DFT (PBEsol) run on AsBaMoO6 [P-31c, #163] (remark: doubtful) finished: atomic volume = 14 Å^3/atom
r²SCAN+rVV10 run on ordered GaSb0.75As0.25 [I-42m, #121] finished: atomic volume = 27 Å^3/atom